First-principles data

Q: What does r2SCAN give for CdHgZn2Se4 [R3m]?
A: The cell volume (hexagonal axes) is 620.6 Å³ and the number of formula units Z is 3.

Q: What does LDA give for geikielite (magnesium titanate) [R-3]?
A: The conventional cell volume (hexagonal axes) is 299.3 Å³ and the number of formula units Z is 6.

Task: estimate the GFN1-xTB (tight binding) result for AlGaP2 [P3m1].
Answer: cell volume 87.70 Å³ and number of formula units Z 1

Q: What does PET-OMat-S (machine-learned potential) give for Pt2S2SeTe [Cm] (remark: doubtful: it relaxed to a cell whose proportions differ from the given one's by over 8%)?
A: The unit cell volume (12 atoms) is 264.1 Å³ and the volume per atom is 22.01 Å³.